r2SCAN meta-GGA gives the (111) surface of TiIr [Pm-3m] (ending in half a plane of Ti over Ir) a surface energy of 1.67 J/m2. r2SCAN meta-GGA gives an Ag3AsS4(103) slab [#121] (remark: perhaps lowered by a distortion) a surface energy of 0.35 J/m2. r2SCAN+rVV10 gives the (001) surface of Ag2MgSiTe4 [I-42m] a surface energy of 0.34 J/m2. DFT (PBEsol) predicts that a Na3Ir4Ge4(100) slab [#217] has a surface energy of 1.20 J/m2.